Simulation summary

Compound  Symmetry  Case  Functional  Remark  Result  expt.
BiGaO4  Cmmm, orthorhombic  -  HSE06 hybrid DFT  -  calculated band gap 0.8 eV  -
AgInW2O8  P2/c  F on O's site, site 4g at 0.37 0.4 0.45, in the growth that favours it most  r2SCAN with HSE06 band edges  further charges may be stable  formation energy with Fermi level at valence band top (charge +1) -0.89 eV; formation energy with Fermi level at valence band top (charge 0) 1.78 eV  -
Y4SbAs2Te  P2/m, monoclinic  -  r2SCAN+rVV10  -  interband ε2 (0.5 eV) 2.5; interband ε2 (0.75 eV) 0.58; interband ε2 (1 eV) 0.57; interband ε2 (1.25 eV) 2.4; interband ε2 (1.5 eV) 5.3; interband ε2 (2 eV) 7.0  -
Y5BiTe4  I4/mmm  -  r2SCAN+rVV10  -  plasma frequency 4.93 eV; rms Fermi velocity 7.33 ×10⁵ m/s; resistivity times mean free path 15.5 ×10⁻¹⁶ Ω m²; lowest plasma frequency 4.51 eV; highest plasma frequency 5.12 eV; resistivity times mean free path along best axis 14.2 ×10⁻¹⁶ Ω m²  -
ZrTiPd  P4/nmm, tetragonal  (100) face, slab thickness = 7.9 Å  DFT-LDA  doubtful: it includes the strain energy of another functional's geometry  surface energy 2.2 J/m²  -
LaPt2GaGe  P4/nmm, tetragonal  -  r2SCAN meta-GGA  -  nearest neighbours (Pt–Ge) 2.47 Å; nearest neighbours (Pt–Ga) 2.56 Å; nearest neighbours (La–Pt) 3.30 Å  -
K2PtCl6-type Rb2TeCl6  -  -  DFT (PBEsol)  -  calculated smallest direct gap 2.710 eV  -
TiNi4P2  P4_2/mnm, tetragonal  -  r2SCAN meta-GGA  -  magnon bandwidth 52 meV  -
ScZr2N2  Immm, orthorhombic  (103) face, outermost layer ScZr2N2, subsurface ScZr2N2  r2SCAN meta-GGA  -  tensile surface stress averaged over directions 3.3 N/m  -
CaMnTe2O8  C2/m, monoclinic  -  DFT (PBEsol)  doubtful: the cells may differ in a second way, such as a distortion that only some of them made, so their differences needn't come from the stated change; without LO-TO splitting  top optical phonon 801 cm⁻¹  -
Sc4Ru2PtSn  R-3m, rhombohedral  -  r2SCAN meta-GGA  -  volume 18 Å³ per atom  -
Pb2(SO4)F2  C2/c, monoclinic  -  HSE06 hybrid DFT  -  electronic permittivity 3.37; refractive index 1.83; birefringence 0.007; reflectance below the gap 0.087; electronic polarisability 13.7 Å³ per formula unit  refractive index 1.897 (grandreefite, single crystal, at 589 nm, greatest principal value)